r2SCAN gives Rb6AlSb3 (P2_1/m, #11) a calculated band-gap energy of 0.71 eV. PBEsol predicts that CsNa2VO4 (I-42m, #121) (remark: doubtful) has a reciprocal of the direction-averaged inverse hole effective mass of 2.086 m_0. MS1 gives SrRh2SiGe (I4mm, #107) a D(E) averaged from about 0.2 eV below to about 0.2 eV above EF of 0.267 states/eV per atom. r²SCAN+rVV10 with HSE06 band edges predicts that hexagonal MoSe2(0001) deposited on cubic HgF2(111) has a valence band offset ΔEv (positive if lower in HgF2) of 2.01 eV and a conduction band offset ΔEc (positive if lower in HgF2) of 0.93 eV. HSE06 gives CaAt2 (P-3m1, #164) a calculated smallest valence-to-conduction band separation at the same k-point of 3.82 eV, a bandgap calculated with spin–orbit coupling (SOC) of 2.84 eV and a calculated direct band gap with SOC of 2.84 eV. r²SCAN+SOC predicts that Co5Si (C2/m, #12) has a Si orbital moment for magnetization along the b axis of -0.003 μB. r2SCAN gives Ca2PF (Pmmn) a B0 of 60 GPa. PBEsol gives Bi2O2Te (I4/mmm, #139) (-1.6% biaxial strain in the (001) plane) a calculated band-gap energy of 0.00 eV. HSE06 gives Fe on Ga's site in GaAl3Sb4 (P-43m) a (0/-) charge transition level above the VBM of 0.19 eV and a (0/-) charge transition level below the CBM of 0.93 eV. r²SCAN+rVV10 predicts that C16H12Mn3N2O16 (P-1) has a stiffness coefficient c11 of 60.0 GPa, a stiffness coefficient c12 of 11.6 GPa, a stiffness coefficient c13 of 13.5 GPa, a stiffness coefficient c22 of 68.4 GPa, a stiffness coefficient c23 of 39.5 GPa and a stiffness coefficient c33 of 107 GPa. r²SCAN+rVV10 predicts that Ba2Pd2GaAl (Ibam, #72) has a worst-axis ρ0λ of 69.9 ×10⁻¹⁶ Ω m². r²SCAN+rVV10 predicts that amorphous Si50N34H16 at 2.310 g/cm³ (remark: a learned potential made the glass) has a harmonic heat capacity at 500 K of 1.01 J g⁻¹ K⁻¹ and a harmonic heat capacity at 600 K of 1.08 J g⁻¹ K⁻¹.